{"compound": "TaNbCN", "space_group": "Imm2", "system": "on the lattice of TaMoCN", "method": "HSE06", "calculated band gap [eV]": 0.00}
{"compound": "MgGaAlO4", "space_group": "P4122", "system": "at 600 K", "method": "r2SCAN", "lattice thermal conductivity [W/(m K)]": 12, "isotopically pure lattice thermal conductivity [W/(m K)]": 12, "lattice thermal conductivity in 100 nm grains [W/(m K)]": 6.6, "lattice thermal diffusivity [mm²/s]": 3.1, "isochoric heat capacity [MJ/(m³ K)]": 3.85, "heat capacity weighted anharmonic linewidth percent of frequency": 2.0}
{"compound": "CuSe", "space_group": "Cmcm", "method": "r2SCAN", "density [g/cm³]": 6.02, "observed": "CuSe (klockmannite, P63/mmc): density = 5.99 g/cm³ (natural mineral)"}
{"compound": "sodium trichloride (NaCl3)", "space_group": "R-3m", "method": "PBEsol+D3(BJ)", "volume [Å³ per atom]": 27.2}
{"compound": "α-titanium nitride iodide", "system": "O replacing I", "method": "r²SCAN+rVV10 with HSE06 band edges", "transition level above valence band (0/-1) [eV]": 0.00, "transition level below conduction band (0/-1) [eV]": 0.54}
{"compound": "Li4Au2InAl", "space_group": "P-4m2", "method": "r2SCAN", "electrons per atom (filled shells, Au 5d)": 9.7, "band centre from the Fermi level (filled shells, Au 5d) [eV]": -5.01, "electrons per atom (filled shells, In 5s)": 1.4, "band centre from the Fermi level (filled shells, In 5s) [eV]": -5.69, "electrons per atom (filled shells, In 5p)": 2.8, "band centre from the Fermi level (filled shells, In 5p) [eV]": -2.33}
{"compound": "Li5Zn2Ni3In5O15", "space_group": "Cm", "method": "harmonic phonons (r²SCAN, with PBEsol+U's Born charges)", "zero-point energy by r2SCAN [meV per atom]": 58.8, "top of the phonon spectrum by r2SCAN [cm⁻¹]": 647, "lowest phonon among the waves that double the cell (negative if imaginary) by r2SCAN [cm⁻¹]": 31, "ratio of the lowest phonon gap's upper edge to its lower (1 if there is no gap) by r2SCAN": 1, "harmonic heat capacity per volume at 298 K by r2SCAN [MJ/(m³·K)]": 3.13}
{"compound": "Sr2Pt6BP", "space_group": "R-3m", "system": "neutral P interstitial, 30-atom cell", "method": "HSE06", "density of states within about 0.4 eV of the Fermi level [states/eV per atom]": 0.285}
{"compound": "Sn3Te2S", "space_group": "Immm", "method": "r²SCAN+rVV10", "electrons per atom (filled shells, Sn 5s)": 1.9, "band centre from the Fermi level (filled shells, Sn 5s) [eV]": -6.55, "electrons per atom (filled shells, Sn 5p)": 1.9, "electrons per atom (filled shells, Te 5s)": 1.8, "band centre from the Fermi level (filled shells, Te 5s) [eV]": -11.82, "electrons per atom (filled shells, Te 5p)": 4.3}
{"compound": "Ni(N2)(NO3)2", "space_group": "Pc", "system": "(100) slab", "method": "r²SCAN+U+rVV10", "surface energy [J/m²]": 0.05}
{"compound": "Ga2Te2S3", "space_group": "C2/m", "method": "rev-vdW-DF2", "mean electron effective mass [electron masses]": 0.40}
{"compound": "gallium(I) tetrachloroaluminate (GaAlCl4)", "space_group": "Pnna", "method": "r²SCAN+rVV10 and r²SCAN", "strongest infrared line [cm-1]": 476, "strongest infrared line's intensity [km/mol]": 347, "total infrared intensity [km/mol]": 1408, "highest polar longitudinal frequency [cm-1]": 530}